Computed values

ordered Cs1.5K0.5PoO3 (space group P-3m1) was studied in r2SCAN+rVV10, where its computed minimum direct band gap equals 3.55 eV and its computed band gap with SOC equals 3.41 eV.